Simulation summary

1. RbKTl2O2 [Cm]: DFT (r2SCAN) (remark: without LO-TO splitting) highest-frequency Γ mode without LO–TO splitting 371 cm^-1
2. Zr6MnIr5 [Cmmm]: DFT (r2SCAN) V/N 17.8 A^3/atom
3. RuRh2Pt [P4/mmm]: mBEEF formation energy per atom -0.05 eV/atom
4. ZrC2 [P6/mmm]: DFT (PBEsol) near-Fermi-level density of states (DOS, window half-width ≈ 0.2 eV) 0.292 states/eV per atom, Fermi-surface average of v_F 8.600 10⁵ m/s
5. Ca3Hf3TaN8 [R-3m]: DFT (r2SCAN) DOS(E_F) (with SOC) 0.23 per eV per atom, SOC-corrected cohesive energy 6.25 eV/atom
6. BiScTe3 [R3m], Sc vacancy, in the growth that favours it most: r2SCAN+rVV10 with HSE06 band edges (remark: further charges may be stable) formation energy for E_F in the middle of the band gap 0.04 eV
7. CsHg5Cl11 [C2/m]: r2SCAN and r2SCAN+rVV10 max. polar LO freq. 357 cm^-1
8. CoAlSi6 [R-3]: DFT (r2SCAN) shear elastic modulus 99 GPa, Young's modulus of elasticity 235 GPa